According to AM05, tetragonal Pt2MgGa [P4/mmm] has a volume of the unit cell (4 atoms) of 60.24 Å³ and a volume per atom of 15.06 Å³.
According to DFT (PBEsol), tetragonal LiPdH2 [P4/mmm] has a unit cell volume of 30.60 Å³, a number of formula units Z of 1 and a volume per atom of 7.650 Å³.
According to SevenNet-l3i5 (machine-learned potential), tetragonal HgSc2Zr [P4/mmm] has a unit cell volume (Z = 1) of 93.25 Å³.
According to r2SCAN meta-GGA, triclinic NaBaAgSnTe3S [P1] has a unit cell volume of 264.3 Å³, a number of atoms in the cell of 8 and a volume per atom of 33.03 Å³.
At the r2SCAN meta-GGA level, tetragonal V5Mo3 [P4/mmm] shows a cell volume V (8 atoms) of 112.6 Å³ and a volume per atom of 14.08 Å³.
According to MACE-MPA-0 (machine-learned potential), cubic CoSeS [P2_13] has a unit cell volume of 178.7 Å³ and a number of formula units Z of 4.
At the r2SCAN meta-GGA level, tetragonal Ba6CaMg [I4/mmm] shows a unit cell volume (Z = 2) of 922.4 Å³ and a volume per atom of 57.65 Å³.
At the r2SCAN+rVV10 level, monoclinic Tl3Mg2USe6 [C2/m] shows a cell volume (Z = 2) of 635.8 Å³.
At the MACE-MPA-0 (machine-learned potential) level, orthorhombic AgGaSe2 [Ama2] shows a conventional cell volume (32 atoms) of 837.2 Å³.
At the DFT (PBEsol) level, orthorhombic PbTiO3 [Amm2] shows a unit-cell volume (Z = 2) of 123.7 Å³.
At the r2SCAN meta-GGA level, tetragonal Ca5Mg4Rh4 [I4/m] shows a volume of the unit cell of 576.7 Å³ and a number of atoms in the cell of 26.
According to LAK, YAg2 [I4/mmm] has a unit cell volume of 138.1 Å³ and a number of formula units Z of 2.
According to DFT (PBE), 2H-SiGe has a cell volume of 87.56 Å³ and a number of formula units Z of 2.
At the r2SCAN+U+rVV10 level, orthorhombic BeMnCl4 [Cmcm] shows a volume of the conventional unit cell of 502.6 Å³, a number of formula units Z of 4 and a volume per atom of 20.94 Å³.
At the DFT (PBEsol) level, Na8IrPtO8 [P4/m] shows a unit cell volume (Z = 1) of 237.2 Å³ and a volume per atom of 13.18 Å³.
According to DFT (PBE), cubic Cs2AuAsBr6 [Fm-3m] has a conventional cell volume of 1356 Å³ and a number of atoms in the cell of 40.
At the RPBE level, ZnTe [R3m] shows a unit cell volume (hexagonal axes) of 192.4 Å³ and a number of atoms in the cell of 6.
According to TPSS, cubic CdIn7 [Fm-3m] has a unit cell volume (32 atoms) of 821.2 Å³.
At the r2SCAN meta-GGA level, hexagonal Hf4AuAlC2 [P-6m2] shows a cell volume of 131.6 Å³ and a number of atoms in the cell of 8.
At the PET-OMat-S (machine-learned potential) level, rhombohedral AgBiO2 [R-3m] shows a cell volume V (hexagonal axes) of 226.8 Å³, a number of formula units Z of 3 and a volume per atom of 18.90 Å³.
At the HISS level, Rh2CoSb [I4/mmm] shows a unit cell volume of 116.6 Å³ and a number of atoms in the cell of 8.
At the PET-OMat-S (machine-learned potential) level, cubic NaLiSe [F-43m] shows a cell volume of 273.4 Å³ and a number of atoms in the cell of 12.
At the r2SCAN+rVV10 level, BaLa2In2S7 [Pbam] shows a cell volume V of 586.8 Å³ and a number of atoms in the cell of 24.
At the r2SCAN+rVV10 level, CsCuHg5As4Se12 [I-4] shows a unit-cell volume of 1288 Å³ and a number of formula units Z of 2.